First-principles data

Formula, Symmetry, Case, Method, Remark, Result
BiSbTe2Cl2, "Pm, no. 6", -, r2SCAN+D3(BJ), -, hole mass (harmonic mean over directions) 1.284 m_e
Sr4SiGeO8, "F222, no. 22", -, AK13, doubtful, hole mass (harmonic mean over directions) 3.623 m_e
Ca2Hf3O8, C2/m, -, DFT (r2SCAN), doubtful, hole mass (harmonic mean over directions) 1.946 m_e
Al3GaBP5, "R3m, no. 160", -, DFT (r2SCAN), -, hole mass (harmonic mean over directions) 0.314 m_e
Ga2In2Te3Se3, "Cm, no. 8", -, DFT (r2SCAN), -, hole mass (harmonic mean over directions) 0.452 m_e
CdCa2IBr5, "Cm, no. 8", -, HSE06+D3(BJ), -, hole mass (harmonic mean over directions) 0.703 m_e; shear modulus (Hill average) 9.65 GPa; Young's modulus (Hill average) 24.75 GPa; highest zone-centre vibration of the computed cell 241.4 cm⁻¹; energy of mixing from Ca2CdI6 and Ca2CdBr6 in the C2/m structure -6.067 meV/atom; Poisson's ratio (Hill average) 0.282
Ru3As7P5, "P1, no. 1", -, DFT (r2SCAN), doubtful, hole mass (harmonic mean over directions) 0.503 m_e
In2Zn5S8, "I-4m2, no. 119", -, DFT (r2SCAN), -, hole mass (harmonic mean over directions) 0.580 m_e
LaAuOSe, P4/nmm, -, DFT (LDA), doubtful: the gap is so narrow that the bands may be inverted, hole mass (harmonic mean over directions) 0.263 m_e
Y2CuPSe2, "I-4m2, no. 119", -, DFT (PBEsol), -, hole mass (harmonic mean over directions) 0.896 m_e
Al2SSe2, "I4_1md, no. 109", -, DFT (r2SCAN), -, hole mass (harmonic mean over directions) 0.555 m_e; median energy of the optical transitions 6.780 eV
As2OSe2, "C2/m, no. 12", -, HLE16, doubtful, hole mass (harmonic mean over directions) 0.984 m_e
SnCsSb, "P6_3mc, no. 186", -, vdW-DF-C09, -, hole mass (harmonic mean over directions) 0.203 m_e; shear modulus (Hill average) 13.80 GPa; Young's modulus (Hill average) 34.88 GPa; elastic constant C11 40.54 GPa; elastic constant C12 18.22 GPa
LiRb2Cs3Sb2, "R-3m, no. 166", -, DFT (PBEsol), -, hole mass (harmonic mean over directions) 1.218 m_e; shear modulus (Hill average) 5.83 GPa; Young's modulus (Hill average) 15.06 GPa; elastic constant C11 25.46 GPa; elastic constant C12 9.44 GPa
Bi2Ca4BaO2, "Pmm2, no. 25", -, MS1, -, hole mass (harmonic mean over directions) 0.209 m_e
Na2SiMoN4, I-4, on the lattice of Na2GeMoN4, DFT (r2SCAN), doubtful, hole mass (harmonic mean over directions) 1.837 m_e
Zn2SiS4, "Fd-3m, no. 227", -, DFT (PBEsol), -, hole mass (harmonic mean over directions) 0.496 m_e; shear modulus (Hill average) 36.76 GPa; Young's modulus (Hill average) 97.64 GPa; elastic constant C11 125.0 GPa; elastic constant C12 79.48 GPa; elastic constant C44 50.72 GPa
wurtz-kesterite ZnAg2SiS4, -, "+1.5% strain along [001], no Poisson relaxation", DFT (PBEsol), -, "hole mass (harmonic mean over directions) 0.809 m_e; energy relative to the unstrained cell 1.279 meV/atom; uniaxial stress, positive in tension 1.480 GPa"
MgGa2SiN4, I-42m, -, mBJ, -, hole mass (harmonic mean over directions) 1.095 m_e
Cd5Se4Te, R3m, -, TASK, -, hole mass (harmonic mean over directions) 0.383 m_e
Li3AsO4, "P-43n, no. 218", (001)-plane biaxial strain: -1.5%, DFT (PBEsol), -, "hole mass (harmonic mean over directions) 1.708 m_e; median energy of the optical transitions 9.700 eV; energy relative to the unstrained cell 2.581 meV/atom; mean in-plane stress, positive in tension -2.395 GPa"
Li6PO5I, "F-43m, no. 216", (001)-plane biaxial strain: +3%, MS0, -, "hole mass (harmonic mean over directions) 3.048 m_e; energy relative to the unstrained cell 6.315 meV/atom; mean in-plane stress, positive in tension 3.638 GPa"
MgSr4O5, "I4/mmm, no. 139", -, DFT (PBEsol), -, hole mass (harmonic mean over directions) 0.959 m_e; shear modulus (Hill average) 59.87 GPa; Young's modulus (Hill average) 148.1 GPa; elastic constant C11 173.1 GPa; elastic constant C12 60.97 GPa
AgIrS2, P-3m1, -, LDA (VWN), doubtful: the gap is so narrow that the bands may be inverted, hole mass (harmonic mean over directions) 0.351 m_e
Sn2CaN2, "R-3m, no. 166", -, optB86b-vdW, -, hole mass (harmonic mean over directions) 0.382 m_e
Al2MgGeO6, "R-3, no. 148", -, BLYP, -, hole mass (harmonic mean over directions) 2.357 m_e
PbAl2BaO6, "R-3, no. 148", -, DFT (PBEsol), -, hole mass (harmonic mean over directions) 1.599 m_e; shear modulus (Hill average) 48.95 GPa; Young's modulus (Hill average) 126.8 GPa; elastic constant C11 234.0 GPa; elastic constant C12 78.92 GPa
CuLaO2, "P6_3/mmc, no. 194", -, EV93, doubtful, hole mass (harmonic mean over directions) 2.261 m_e
KLaTi2O6, Amm2, -, SCAN, doubtful, hole mass (harmonic mean over directions) 1.214 m_e
BiSc2LiO6, "R3, no. 146", "biaxially strained by -2.25% in the (0001) plane, cell otherwise fixed", hybrid DFT (HSE06), doubtful, hole mass (harmonic mean over directions) 1.704 m_e
MgZnSe2, Cm, -, HISS, -, hole mass (harmonic mean over directions) 0.417 m_e; shear modulus (Hill average) 23.44 GPa; Young's modulus (Hill average) 62.05 GPa; highest zone-centre vibration of the computed cell 307.9 cm⁻¹; Poisson's ratio (Hill average) 0.324; longitudinal speed of sound in a polycrystal 4.618 km/s
Ga3SeS2, "Cm, no. 8", -, DFT (LDA), -, hole mass (harmonic mean over directions) 0.336 m_e